Computed values

La4Y2B2N7 (space group C2/m) / r2SCAN+rVV10 / net magnetic moment: 0.00 μB per atom
tetragonal Pt$_{2}$Si, +3% biaxial strain in the (001) plane / GGA-PBEsol / strain normal to the (001) plane: -6.029 %